Computed values

Formula, System, Functional, Remark, Result
amorphous AlHfO (atomic ratio Al:Hf:O = 25:12.5:62.5), "holes trapped by the film itself, site average", HSE, this method missed its lab check; a learned potential made the glass, vertical level above valence band (charge +2 to +1) 5.46 eV; vertical level below conduction band (charge +2 to +1) 0.26 eV; vertical level above valence band (charge +1 to 0) 2.55 eV; vertical level below conduction band (charge +1 to 0) 3.18 eV
amorphous Si2N2O, "Co on Si's site, mean over sites", HSE, this method missed its lab check in oxides; a learned potential made the glass, vertical level above valence band (charge -1 to -2) 3.19 eV; vertical level below conduction band (charge -1 to -2) 1.50 eV